Calculated properties

Calculations on ScGaN2 (P3m1) with r2SCAN+rVV10 yield a magnetic moment of 0.00 μB/atom. With optB86b-vdW, we obtain for orthorhombic scandium oxide hydroxide (Pmn21, no. 31) a formation energy of -2.75 eV/atom. As measured, ScO(OH) (orthorhombic) has a formation enthalpy of -1093.3 kJ/mol, or -2.8328 eV/atom (298 K).